Simulation summary

Compound	Symmetry	System	Theory	Remark	Result
Ra$_{2}$B$_{5}$O$_{9}$I	Pnn2	missing O atom, on the 4c site with fractional coordinates (0.23, 0.3, 0.05)	r2SCAN with HSE06 band edges	further charges may be stable	ZPL for capture of a valence-band hole (initial charge state 0) 3.04 eV; Franck–Condon shift for hole capture at charge 0 2.36 eV; average phonon energy for hole capture in charge state 0 83 meV; classical NMP hole-capture barrier (initial charge state 0) 0.05 eV
MgMo$_{3}$S$_{4}$	P$\bar{1}$	H at an interstitial site	r2SCAN with HSE06 band edges	-	ZPL for capture of a valence-band hole (initial charge state -1) 1.27 eV; Franck–Condon shift for hole capture at charge -1 0.36 eV; emission peak energy for radiative hole capture in charge state -1 0.91 eV; 300 K emission peak width (FWHM) for capture of a VBM hole by the -1 charge state 0.34 eV
pyrite-type SiN$_{2}$	-	S replacing N	r2SCAN with HSE06 band edges	-	ZPL for capture of a valence-band hole (initial charge state 0) 4.37 eV; Franck–Condon shift for hole capture at charge 0 1.45 eV; average phonon energy for hole capture in charge state 0 85 meV; Huang–Rhys factor (lower bound) for hole capture in the 0 charge state 17.1; classical NMP hole-capture barrier (initial charge state 0) 1.46 eV; emission peak energy for radiative hole capture in charge state 0 2.92 eV
Mg$_{2}$HfO$_{4}$	C2/m	Nb replacing Hf	r2SCAN with HSE06 band edges	-	ZPL for capture of a valence-band hole (initial charge state 0) 3.54 eV; Franck–Condon shift for hole capture at charge 0 1.26 eV; average phonon energy for hole capture in charge state 0 70 meV; Huang–Rhys factor (lower bound) for hole capture in the 0 charge state 17.8; emission peak energy for radiative hole capture in charge state 0 2.28 eV
ThCl4	I41/amd	Y on Th's site	r2SCAN+rVV10 with HSE06 band edges	further charges may be stable	zero-phonon line energy E$_{ZPL}$ for capture of an electron by the defect with charge 0 3.96 eV; structural relaxation energy after a defect of charge 0 captures an electron 1.61 eV; mean phonon energy E$_{ph}$ for capture of an electron by the 0 charge state 27 meV; lower-bound estimate of the Huang–Rhys parameter S for electron trapping in charge state 0 58.9; classical barrier for electron capture by multiphonon emission at a center of charge 0 0.86 eV; luminescence band maximum for radiative capture of an electron by the defect with charge 0 2.35 eV
YF$_{3}$	P6$_{3}$/m	interstitial F	r2SCAN with HSE06 band edges	-	zero-phonon line energy E$_{ZPL}$ for capture of an electron by the defect with charge 0 6.21 eV; structural relaxation energy after a defect of charge 0 captures an electron 2.40 eV; mean phonon energy E$_{ph}$ for capture of an electron by the 0 charge state 39 meV; lower-bound estimate of the Huang–Rhys parameter S for electron trapping in charge state 0 62.1; classical barrier for electron capture by multiphonon emission at a center of charge 0 1.52 eV; luminescence band maximum for radiative capture of an electron by the defect with charge 0 3.81 eV
AlSb	-	Ti replacing Al	r2SCAN+rVV10 with HSE06 band edges	-	ZPL for capture of a valence-band hole (initial charge state -1) 1.04 eV; Franck–Condon shift for hole capture at charge -1 0.06 eV; emission peak energy for radiative hole capture in charge state -1 0.98 eV; 300 K emission peak width (FWHM) for capture of a VBM hole by the -1 charge state 0.14 eV
β-Li3PO4	Pmn21	S on O's site, site 4b at 0.21 0.69 0.4	r2SCAN with HSE06 band edges	-	zero-phonon line energy E$_{ZPL}$ for capture of an electron by the defect with charge +1 6.62 eV; structural relaxation energy after a defect of charge +1 captures an electron 1.18 eV; mean phonon energy E$_{ph}$ for capture of an electron by the +1 charge state 81 meV; lower-bound estimate of the Huang–Rhys parameter S for electron trapping in charge state +1 14.5; classical barrier for electron capture by multiphonon emission at a center of charge +1 6.29 eV; luminescence band maximum for radiative capture of an electron by the defect with charge +1 5.44 eV
γ-TeO$_{2}$	P2$_{1}$2$_{1}$2$_{1}$	Sn replacing Te	r2SCAN with HSE06 band edges	further charges may be stable	ZPL for capture of a valence-band hole (initial charge state -1) 2.13 eV; Franck–Condon shift for hole capture at charge -1 1.19 eV; average phonon energy for hole capture in charge state -1 40 meV; classical NMP hole-capture barrier (initial charge state -1) 0.19 eV; emission peak energy for radiative hole capture in charge state -1 0.95 eV; 300 K emission peak width (FWHM) for capture of a VBM hole by the -1 charge state 0.64 eV
cristobalite-type BPO4	I-4	O vacancy	r2SCAN with HSE06 band edges	further charges may be stable	zero-phonon line energy E$_{ZPL}$ for capture of an electron by the defect with charge +1 6.69 eV; structural relaxation energy after a defect of charge +1 captures an electron 2.64 eV; mean phonon energy E$_{ph}$ for capture of an electron by the +1 charge state 84 meV; lower-bound estimate of the Huang–Rhys parameter S for electron trapping in charge state +1 31.4; classical barrier for electron capture by multiphonon emission at a center of charge +1 1.55 eV; luminescence band maximum for radiative capture of an electron by the defect with charge +1 4.05 eV
α-CaAlF$_{5}$	C2/c	H at an interstitial site	r2SCAN with HSE06 band edges	-	ZPL for capture of a valence-band hole (initial charge state -1) 6.20 eV; Franck–Condon shift for hole capture at charge -1 3.73 eV; average phonon energy for hole capture in charge state -1 48 meV; Huang–Rhys factor (lower bound) for hole capture in the -1 charge state 78.1; classical NMP hole-capture barrier (initial charge state -1) 0.41 eV; emission peak energy for radiative hole capture in charge state -1 2.47 eV
RbZr2(PO4)3	R-3c	Sc on Zr's site	r2SCAN with HSE06 band edges	further charges may be stable	zero-phonon line energy E$_{ZPL}$ for capture of an electron by the defect with charge 0 4.79 eV; structural relaxation energy after a defect of charge 0 captures an electron 1.51 eV; mean phonon energy E$_{ph}$ for capture of an electron by the 0 charge state 83 meV; lower-bound estimate of the Huang–Rhys parameter S for electron trapping in charge state 0 18.2; classical barrier for electron capture by multiphonon emission at a center of charge 0 1.78 eV; luminescence band maximum for radiative capture of an electron by the defect with charge 0 3.28 eV